N12 gives PbCdSnS3 [P3m1] a unit cell volume of 139.4 Å³ and a number of formula units Z of 1. r2SCAN predicts that GdYO2 [P63/mmc] has a unit cell volume (Z = 2) of 146.6 Å³.